DFT results

Crystal  Space group  Theory  Remark  Result
Ru5Co3  Im-3m  PBEsol  doubtful  unit cell volume (Z = 2) 200.3 Å³
tantalum diselenide (TaSe$_{2}$)  P6$_{3}$/mmc  PBEsol  -  volume of the conventional unit cell 143.3 Å³; number of formula units Z 2
hexagonal dinickel silicide  -  PET-OMat-S (machine-learned potential)  -  cell volume 65.68 Å³; number of atoms in the cell 6; volume per atom 10.95 Å³
SnO  Pca21  rVV10  -  unit cell volume 161.4 Å³; number of formula units Z 4
Pt$_{3}$In$_{4}$  R$\bar{3}$m  r2SCAN  -  unit-cell volume (hexagonal axes) 442.7 Å³; number of atoms in the cell 21
Fe2Al3Ga  Fd-3m  PBEsol  -  unit-cell volume 1266 Å³; number of formula units Z 16; volume per atom 13.18 Å³
Na$_{2}$LiSc$_{6}$Nb$_{3}$N$_{12}$  Fmm2  PBEsol  -  conventional cell volume (96 atoms) 1063 Å³
bismuth arsenate (BiAsO$_{4}$)  I4$_{1}$/amd  r2SCAN+rVV10  -  unit cell volume 338.2 Å³; number of atoms in the cell 24; volume per atom 14.09 Å³
K$_{3}$Tl$_{2}$InO$_{6}$  C2/m  r2SCAN  -  volume of the conventional unit cell 367.2 Å³; number of atoms in the cell 24
Rh$_{2}$PdSi$_{3}$  P2$_{1}$2$_{1}$2$_{1}$  r2SCAN  -  unit cell volume 338.2 Å³; number of atoms in the cell 24
InGa$_{3}$  R$\bar{3}$m  r2SCAN  -  unit cell volume (hexagonal axes) 247.7 Å³; number of formula units Z 3
Rb$_{2}$RuTe$_{3}$O$_{12}$  R$\bar{3}$m  r2SCAN  -  unit-cell volume (hexagonal axes, 54 atoms) 779.8 Å³
LaBiO$_{2}$I$_{2}$  P4mm  r2SCAN  -  volume of the conventional unit cell (Z = 1) 159.2 Å³; volume per atom 26.53 Å³
SrGdTiVO6  P21  r2SCAN  -  cell volume V (20 atoms) 232.8 Å³
Ag$_{2}$PdBr$_{4}$  C2/m  r2SCAN+rVV10  -  conventional cell volume 360.1 Å³; number of atoms in the cell 14
Ga3Mo(NO2)4(NO3)16  P1  r2SCAN+rVV10  -  volume of the conventional unit cell (Z = 1) 981.6 Å³